ordered Na$_{0.5}$Li$_{0.5}$AlO$_2$ (space group C222$_1$) | r2SCAN meta-GGA | volume of the unit cell: 368.1 Å³ | number of atoms in the cell: 32
RuNdSi$_3$ (space group I4mm) | r2SCAN meta-GGA | unit-cell volume: 175.0 Å³ | number of formula units Z: 2
Hg$_2$Au$_3$Pt$_{10}$B$_2$ (space group P31m) | DFT-LDA | unit-cell volume: 250.8 Å³ | number of formula units Z: 1
Al$_4$FeY (space group Pmma) | DFT (PBEsol) | unit cell volume: 201.3 Å³ | number of atoms in the cell: 12